Crystal & Symmetry & Functional & Result \\
\hline
Ni$_{2}$PtCu$_{3}$ & R$\bar{3}$m & DFT-r2SCAN & ρ × λ (worst axis) 10.8 ×10⁻¹⁶ Ω m²; transport spin polarization P$_{t}$ 31 % \\
La$_{2}$ScAu$_{3}$Al$_{4}$ & P$\bar{4}$m2 & DFT-r2SCAN & ρ × λ (worst axis) 32.6 ×10⁻¹⁶ Ω m² \\
Co$_{2}$Ni & Pnma & DFT-r2SCAN & ρ × λ (worst axis) 8.55 ×10⁻¹⁶ Ω m²; transport spin polarization P$_{t}$ 66 % \\
HoAuGe & P6$_{3}$mc & DFT-r2SCAN & ρ × λ (worst axis) 271 ×10⁻¹⁶ Ω m² \\
SrPd$_{5}$Ag$_{7}$ & Imm2 & DFT-r2SCAN & ρ × λ (worst axis) 24.5 ×10⁻¹⁶ Ω m² \\
CeAg3Br2Cl6 & C2/m & r²SCAN+rVV10 & ρ × λ (worst axis) 68.6 ×10⁻¹⁶ Ω m² \\
CaPd$_{6}$In$_{6}$ & Immm & DFT-r2SCAN & ρ × λ (worst axis) 19.7 ×10⁻¹⁶ Ω m² \\
Y$_{5}$SbSe$_{4}$ & Immm & r²SCAN+rVV10 & ρ × λ (worst axis) 18.7 ×10⁻¹⁶ Ω m² \\
Am$_{2}$O$_{2}$Br & C2/m & DFT-r2SCAN & ρ × λ (worst axis) 681 ×10⁻¹⁶ Ω m²; transport spin polarization P$_{t}$ 100 % \\
LaMg$_{2}$Si$_{2}$ & I4/mmm & DFT-r2SCAN & ρ × λ (worst axis) 28.7 ×10⁻¹⁶ Ω m² \\
Hf$_{5}$Ru$_{4}$Zn & P4/mmm & DFT-r2SCAN & ρ × λ (worst axis) 64.4 ×10⁻¹⁶ Ω m² \\
CaMoB$_{3}$ & P2$_{1}$/m & DFT-r2SCAN & ρ × λ (worst axis) 35.6 ×10⁻¹⁶ Ω m² \\
Ba$_{8}$PdPt$_{3}$ & R$\bar{3}$m & r²SCAN+rVV10 & ρ × λ (worst axis) 40.0 ×10⁻¹⁶ Ω m² \\
Ca$_{4}$GaSn & C2/c & DFT-r2SCAN & ρ × λ (worst axis) 99.0 ×10⁻¹⁶ Ω m² \\
Y$_{2}$Cu$_{3}$Au & Fmmm & DFT-r2SCAN & ρ × λ (worst axis) 17.7 ×10⁻¹⁶ Ω m² \\
Ba2BiSb2 & Immm & r²SCAN+rVV10 & ρ × λ (worst axis) 249 ×10⁻¹⁶ Ω m² \\
Y$_{3}$Ga$_{4}$Ge$_{2}$ & P$\bar{6}$2m & DFT-r2SCAN & ρ × λ (worst axis) 38.7 ×10⁻¹⁶ Ω m² \\
Nb5Si3B & P63/mcm & DFT-r2SCAN & ρ × λ (worst axis) 17.6 ×10⁻¹⁶ Ω m² \\
Ti$_{4}$Ni$_{3}$Rh & R$\bar{3}$m & DFT-r2SCAN & ρ × λ (worst axis) 11.5 ×10⁻¹⁶ Ω m²; transport spin polarization P$_{t}$ 0.0 % \\
CaPt$_{2}$Ga$_{4}$ & Pnma & DFT-r2SCAN & ρ × λ (worst axis) 41.4 ×10⁻¹⁶ Ω m² \\
Sc5PSe5 & C2/m & DFT-r2SCAN & ρ × λ (worst axis) 31.3 ×10⁻¹⁶ Ω m² \\
Sr$_{2}$PtGe$_{3}$ & Pmm2 & DFT-r2SCAN & ρ × λ (worst axis) 33.1 ×10⁻¹⁶ Ω m² \\
CeAuAl$_{3}$ & I4mm & DFT-r2SCAN & ρ × λ (worst axis) 27.5 ×10⁻¹⁶ Ω m² \\
HfAgAu$_{6}$ & C2/m & DFT-r2SCAN & ρ × λ (worst axis) 17.8 ×10⁻¹⁶ Ω m² \\
Au$_{7}$Al$_{3}$ & P6$_{3}$mc & DFT-r2SCAN & ρ × λ (worst axis) 21.8 ×10⁻¹⁶ Ω m² \\
Ti$_{4}$GeSbN$_{2}$ & P$\bar{6}$m2 & DFT-r2SCAN & ρ × λ (worst axis) 23.6 ×10⁻¹⁶ Ω m² \\
La$_{2}$Cu$_{4}$Zn$_{3}$In & P$\bar{4}$m2 & DFT-r2SCAN & ρ × λ (worst axis) 24.1 ×10⁻¹⁶ Ω m² \\
V$_{5}$Mo$_{2}$Rh & I4/mmm & DFT-r2SCAN & ρ × λ (worst axis) 10.8 ×10⁻¹⁶ Ω m² \\
Ni & P6$_{3}$/mmc & DFT-r2SCAN & ρ × λ (worst axis) 6.08 ×10⁻¹⁶ Ω m²; transport spin polarization P$_{t}$ 40 % \\
SrRhCu & Imma & DFT-r2SCAN & ρ × λ (worst axis) 20.3 ×10⁻¹⁶ Ω m² \\
FeNi$_{6}$Pd & P$\bar{6}$m2 & DFT-r2SCAN & ρ × λ (worst axis) 8.77 ×10⁻¹⁶ Ω m²; transport spin polarization P$_{t}$ 58 % \\
HfFeSn & P-62m & DFT-r2SCAN & ρ × λ (worst axis) 92.1 ×10⁻¹⁶ Ω m² \\